TlAgI$_2$ in I4/mcm, no. 140 was studied in r2SCAN + spin-orbit coupling, where its undoped conductivity over relaxation time (900 K) equals 0.00070 ×10¹⁸ per Ω m s.

Within r2SCAN+rVV10 with HSE06 band edges, the point defect $\mathrm{O_{S}}$ in rubidium disulfide in P-62m, no. 189 (2e Wyckoff site, (x, y, z) = (0, 0, 0.32)) is found to have a unpaired electrons (charge +1) of 1 and a unpaired electrons (charge 0) of 0.00.

Within r²SCAN, BaAuIn$_2$Al in I4mm, no. 107 is found to have an absorption of a small sphere in water (400 to 700 nm) of 17 μm²/μm³ and an absorption of a small sphere in water (700 to 1350 nm) of 5.8 μm²/μm³.

Within r²SCAN, Fr$_2$ThO$_3$ in C2/m, no. 12 is found to have a hole mass (at 7° from [10−1]) of 1.2 m_e, a hole mass (along b) of 3.9 m_e and a hole mass (at 14° from [101]) of 5.2 m_e.